{"compound": "calcium zinc silicide (CaZn3Si)", "space_group": "Imma", "method": "r2SCAN meta-GGA", "bulk modulus [GPa]": 69}
{"compound": "copper beryllium gallium telluride (CuBe2GaTe4)", "space_group": "I-42m", "method": "r2SCAN+rVV10", "bulk modulus [GPa]": 60}
{"compound": "barium strontium tungsten oxide (BaSrW2O8)", "space_group": "I-4", "method": "GGA-PBEsol", "bulk modulus [GPa]": 66}
{"compound": "ReIr", "space_group": "P-6m2", "method": "r2SCAN meta-GGA", "bulk modulus [GPa]": 398}
{"compound": "SrNb2O11P2", "space_group": "R-3m", "method": "r2SCAN meta-GGA", "bulk modulus [GPa]": 93}
{"compound": "indium tin antimonide (InSnSb9)", "space_group": "R3m", "method": "r2SCAN+rVV10", "bulk modulus [GPa]": 41}
{"compound": "C9H15NO2", "space_group": "P1", "method": "r2SCAN+rVV10", "bulk modulus [GPa]": 12}
{"compound": "Zr3Ag4 intermetallic", "space_group": "I4/mmm", "method": "r2SCAN meta-GGA", "bulk modulus [GPa]": 118}
{"compound": "Y2MgAu3 intermetallic", "space_group": "P-3m1", "method": "r2SCAN meta-GGA", "bulk modulus [GPa]": 89}
{"compound": "T2-Al2MgC2", "method": "r2SCAN+rVV10", "bulk modulus [GPa]": 145}
{"compound": "GaGeO3", "space_group": "P-31m", "method": "r2SCAN meta-GGA", "bulk modulus [GPa]": 137}
{"compound": "magnesium gallium tin arsenide (MgGa2SnAs4)", "space_group": "I-42m", "method": "r2SCAN meta-GGA", "bulk modulus [GPa]": 62}
{"compound": "Ta3Mo2Fe intermetallic", "space_group": "P4/mmm", "method": "r2SCAN meta-GGA", "bulk modulus [GPa]": 225}
{"compound": "CrNi6Ga", "space_group": "P4/mmm", "method": "r2SCAN meta-GGA", "bulk modulus [GPa]": 201}
{"compound": "LiCuO2", "space_group": "C2/m", "method": "r2SCAN meta-GGA", "bulk modulus [GPa]": 92}
{"compound": "RhTe", "space_group": "P63/mmc", "method": "r2SCAN meta-GGA", "bulk modulus [GPa]": 135}
{"compound": "calcium scandium zirconium nitride (CaSc2Zr3N6)", "space_group": "C2/m", "method": "r2SCAN meta-GGA", "bulk modulus [GPa]": 214}
{"compound": "lutetium scandium germanide (Lu3Sc2Ge3)", "space_group": "P6_3/mcm", "method": "GGA-PBEsol", "bulk modulus [GPa]": 87}
{"compound": "ScAuGe", "space_group": "P63mc", "method": "r2SCAN meta-GGA", "bulk modulus [GPa]": 112}
{"compound": "rhombohedral Ni3C", "method": "r2SCAN meta-GGA", "bulk modulus [GPa]": 217}
{"compound": "strontium platinum oxide (SrPt2O6)", "space_group": "P-31m", "method": "r2SCAN meta-GGA", "bulk modulus [GPa]": 101}
{"compound": "indium gallium aluminum telluride (InGaAl4Te6)", "space_group": "Cm", "method": "rVV10", "bulk modulus [GPa]": 23}
{"compound": "half-Heusler HfPdSn", "space_group": "F-43m", "method": "r2SCAN meta-GGA", "bulk modulus [GPa]": 135}
{"compound": "magnesium rhodium phosphide (Mg3Rh7P4)", "space_group": "C2/m", "method": "r2SCAN meta-GGA", "bulk modulus [GPa]": 175}